Computed values

## Ba2SiGeSe6 in C2
HSE06 results
calculated electronic band gap: 2.44 eV

## TiMgBaTe₄ in I4̄, no. 82
DD-r²SCANH with spin-orbit coupling results
calculated electronic band gap: 1.75 eV

## Al₅PBi₂Sb₂ in R3m, no. 160, +1.6% biaxial strain in the (0001) plane, other dimensions held
HSE06 results
calculated electronic band gap: 0.33 eV

## KCaN₃H₆ in P2₁/c, no. 14
HSE06 results
calculated electronic band gap: 3.61 eV

## CrAuF₇ in C2/c, no. 15
r²SCAN+U+rVV10 results
remark: without spin-orbit coupling
calculated electronic band gap: 0.06 eV

## LaAsSb in P4/nmm, no. 129
HSE06 results
calculated electronic band gap: 0.00 eV

## B4 MgSe, +2.4% biaxial strain in the (10-10) plane, other dimensions held
RS-DDH results
calculated electronic band gap: 3.86 eV
lab value: unstrained MgSe (zincblende, F-43m): band gap 4.0 eV

## Ti2NbC2 in C2/c
HISS results
calculated electronic band gap: 0.00 eV

## YVₓAl₁₋ₓO₃ (x = 0.125) in Pnma, no. 62, random mixed crystal
HSE06 results
calculated electronic band gap: 3.09 eV

## Sn₅IrSr in P4/mmm, no. 123
r2SCAN results
calculated electronic band gap: 0.00 eV

## PbGa₂Br₆ in R3, no. 146, -4.5% biaxial strain in the (0001) plane
GLLB-SC results
calculated electronic band gap: 4.33 eV

## SiTe₂ in I4̄2d, no. 122, +1.6% uniaxial strain along [001]
WC results
calculated electronic band gap: 1.01 eV